formula & space group & case & functional & remark & result \\
\hline
Zr$_2$S$_2$SeTe & No. 156 & - & BEEF-vdW & - & density of electronic states g(E) within roughly 0.2 eV on either side of the Fermi level 0.273 states/eV per atom \\
pyrochlore praseodymium stannate & - & - & r²SCAN & - & one-dimensional r.m.s. amplitude of vibration of praseodymium atoms at 298 K 0.072 Å; one-dimensional r.m.s. amplitude of vibration of tin atoms at 298 K 0.053 Å; one-dimensional r.m.s. amplitude of vibration of oxygen atoms at 298 K 0.074 Å \\
δ-GeS2 & I41/acd & (101) surface, ending in S over Ge, S, S, GeS and S, from the bulk band edges & HSE06 & - & surface ionization energy 6.18 eV \\
melt-quenched amorphous SiO$_2$ & - & Pt$_\text{Si}$ defect, mean value for the sites sampled & HSE06 & this method missed its lab check; a learned potential made the glass; HSE06 spreads holes too much in silica & vertical (Franck–Condon) +1 → 0 transition level above the VBM 2.12 eV; unrelaxed charge transition level, energy below E$_{CBM}$, +1 → 0 in the +1 geometry 5.38 eV; vertical (Franck–Condon) 0 → +1 transition level above the VBM 0.20 eV; unrelaxed charge transition level, energy below E$_{CBM}$, 0 → +1 in the 0 geometry 7.29 eV; vertical (Franck–Condon) 0 → -1 transition level above the VBM 4.71 eV; unrelaxed charge transition level, energy below E$_{CBM}$, 0 → -1 in the 0 geometry 2.78 eV \\
Y$_2$AuSb$_4$ & No. 115 & - & r2SCAN+rVV10 & - & λ$_{dip}$ (reflectance) 480 nm; R$_{min}$ at the reflectivity dip 45 % \\
Au2BiSb & Pmmn & - & r2SCAN+rVV10 & - & unscreened Drude plasma energy 7.01 eV; minimum unscreened plasma energy over polarizations 6.45 eV; ħω of the lowest plasmon 11.62 eV; localized surface plasmon resonance quality factor −ε$_1$/ε$_2$ at 633 nm 0.63; solar absorptance α$_s$ (opaque) 26 %; visible transmittance T$_{vis}$ at a film thickness of 10 nm 26 % \\
Sr2CaPd4Sb3 & P-4m2 & - & r²SCAN & - & E$_f$ -0.90 eV atom⁻¹ \\
CdHg3STe3 & Amm2 & +1.6% biaxial strain in the (001) plane & AM05 & - & lowest optical-branch frequency at the BZ center (negative for an imaginary mode) 11.07 cm-1 \\